Computed values

| formula | symmetry | method | mobility of electrons at 600 K by AMSET [cm²/(V s)] | peak power factor with electrons at 600 K by AMSET [μW/(cm K²)] | Seebeck coefficient with 10¹⁹ electrons per cm³ at 600 K by AMSET [μV/K] | peak figure of merit with electrons at 600 K for an assumed lattice | mobility of electrons at 600 K by AMSET along the second-best axis [cm²/(V s)] | rate at which polar phonons scatter electrons in the pure crystal at 600 K [per ps] |
|---|---|---|---|---|---|---|---|---|
| NaKTe | Pnma, orthorhombic | AMSET without the carriers' screening of phonons (r2SCAN's bands fitted to HSE06's, with spin-orbit coupling) | 23 | 1.7 | -209 | 0.09 | 23 | 304.6 |